DFT results

Calculations on Pt15Mg4Sc (space group P4/mmm, No. 123) with r2SCAN yield a plasma frequency of 5.19 eV, a square root of the mean-square Fermi velocity of 4.22 ×10⁵ m/s, a ρ0 × λ of 8.81 ×10⁻¹⁶ Ω m², a minimum unscreened plasma frequency of 4.25 eV, a ħω_p (max) of 5.59 eV and a figure of merit ρλ along the optimal transport axis of 7.54 ×10⁻¹⁶ Ω m².

With r2SCAN, we obtain for GaPdCaGe2 (space group I-4m2, No. 119) an unscreened Drude plasma frequency ħω_p of 4.50 eV, a minimum unscreened plasma energy over polarizations of 4.00 eV, an energy of the lowest-lying plasmon of 14.52 eV, a solar energy absorption of an opaque layer of 45 %, a VLT (10 nm film) of 25 % and a hyperbolic window width of 0.00 eV.

Calculations on a neutral Ga-on-Al antisite in Ru3GaAl2 (space group Cmmm) (24-atom cell) with PBEsol yield an electronic density of states near the Fermi level (within about 0.4 eV) of 0.762 states/eV per atom.

Calculations on GaScIn2N4 (space group Cm) with r2SCAN yield a lowest Γ-point phonon frequency excluding acoustic modes (imaginary reported as negative) of 95.02 cm^-1.